compound & symmetry & case & theory & remark & formation energy [eV] \\
\hline
tetragonal Hf$_{4}$CuZn$_{3}$ & No. 123 & neutral hafnium on the zinc site (Hf$_{Zn}$) (site 2 of 2), vs. pure elements, 32 atoms/cell & MACE-MPA-0 (machine-learned potential) & - & 1.19 \\
rhombohedral CdIn$_{4}$P$_{4}$S & No. 160 & neutral sulfur vacancy (V$_{S}$), S-rich conditions & r2SCAN+rVV10 & - & 2.95 \\
monoclinic Y$_{4}$CS & No. 10 & neutral sulfur vacancy (V$_{S}$), S-rich conditions & r2SCAN & - & 5.00 \\
orthorhombic GeSi$_{9}$C$_{2}$ & No. 25 & neutral silicon vacancy (V$_{Si}$) (site 6 of 9), vs. pure elements, 48 atoms/cell & r2SCAN & - & 2.20 \\
hexagonal Mo$_{2}$SeS$_{3}$ & No. 187 & neutral molybdenum vacancy (V$_{Mo}$), 1b site (0, 0, 0.5), under Mo-rich conditions & r2SCAN+rVV10 & - & 5.97 \\
monoclinic La$_{2}$O$_{2}$(SO$_{4}$) & No. 15 & neutral oxygen vacancy (V$_{O}$), at (0.09, 0.37, 0.79), Wyckoff 8f, μ_O at the O-rich limit & r2SCAN & - & 3.02 \\
Ir3B2 & Fdd2 & neutral B vacancy, 30-atom cell, Ir-rich & MS0 & doubtful: it includes the strain energy of another functional's geometry & 1.94 \\
hexagonal SrMg$_{6}$Au$_{4}$ & No. 187 & neutral gold vacancy (V$_{Au}$) (9-fold site), vs. pure elements, 33 atoms/cell & r2SCAN+SOC & doubtful: it includes the strain energy of another functional's geometry & 2.31 \\
cubic Gd$_{2}$Sn$_{2}$O$_{7}$ & No. 227 & neutral oxygen vacancy (V$_{O}$), at (0.41, 0.12, 0.12), Wyckoff 48f, μ_O at the O-rich limit & r2SCAN & - & 4.38 \\
monoclinic Bi$_{3}$SbSe$_{6}$ & No. 11 & neutral bismuth vacancy (V$_{Bi}$), 2e site (0.05, 0.25, 0.34), under Bi-rich conditions & r2SCAN+rVV10 & - & 2.48 \\
monoclinic Cs$_{3}$CeHo$_{2}$Te$_{6}$ & No. 12 & neutral cesium vacancy (V$_{Cs}$), under Cs-rich growth conditions, 2a site at x = 0, y = 0, z = 0 & r2SCAN+rVV10 & - & 2.26 \\
tetragonal Pt$_{9}$Cu$_{2}$In & No. 123 & neutral platinum vacancy (V$_{Pt}$) (site 1 of 4), vs. pure elements, 24 atoms/cell & AM05 & doubtful: it includes the strain energy of another functional's geometry & 1.32 \\
tetragonal Y$_{4}$Ru$_{3}$Au & No. 123 & neutral gold vacancy (V$_{Au}$), Au-rich conditions & r2SCAN & - & 1.82 \\
tetragonal Ba$_{2}$Ag$_{4}$Sn$_{3}$Ge & No. 115 & neutral silver on the tin site (Ag$_{Sn}$) (4-fold site), vs. pure elements, 30 atoms/cell & HSE06 & doubtful: it includes the strain energy of another functional's geometry & 0.47 \\
tetragonal La$_{2}$Ni$_{4}$InGa$_{3}$ & No. 115 & neutral lanthanum on the gallium site (La$_{Ga}$) (4-fold site), vs. pure elements, 30 atoms/cell & HSE06 & doubtful: it includes the strain energy of another functional's geometry & 1.16 \\
orthorhombic AuAgCu$_{2}$ & No. 47 & neutral copper on the silver site (Cu$_{Ag}$), vs. pure elements, 32 atoms/cell & optPBE-vdW & doubtful: it includes the strain energy of another functional's geometry & -0.21 \\
C14H13N5OZn & P-1 & neutral C vacancy, site 2i at 0.35 0.35 0.5, C-rich & r2SCAN+rVV10 & - & 0.43 \\
rhombohedral Mg$_{5}$Y & No. 155 & neutral carbon interstitial (C$_{i}$), 24-atom cell, Mg-rich growth conditions & HSE06 & doubtful: it includes the strain energy of another functional's geometry & 0.68 \\
rhombohedral SrPdZnGa & No. 160 & neutral palladium vacancy (V$_{Pd}$), vs. pure elements, 32 atoms/cell & r2SCAN & - & 1.73 \\
HfTiN2 & I41/amd & neutral N vacancy, 32-atom cell, from the pure elements & PBEsol & - & 3.36 \\
Ni2Cu5Al & Pbam & neutral Ni vacancy, 32-atom cell, from the pure elements & SevenNet-0 (machine-learned potential) & - & 0.99 \\
tetragonal Sr$_{8}$BiSb$_{5}$ & No. 82 & neutral oxygen interstitial (O$_{i}$), vs. pure elements, 28 atoms/cell & PBEsol & doubtful: a reported test of magnetic order or of stability may not show what is said of it & -2.79 \\
tetragonal SrIr$_{2}$Si$_{2}$ & No. 139 & neutral iridium self-interstitial (Ir$_{i}$), vs. pure elements, 25 atoms/cell & PBEsol & - & 2.64 \\
tetragonal LaPd$_{6}$Bi & No. 123 & neutral palladium vacancy (V$_{Pd}$) (next to 4 La and 8 Pd), vs. pure elements, 32 atoms/cell & HSE06 & doubtful: it includes the strain energy of another functional's geometry & 1.54 \\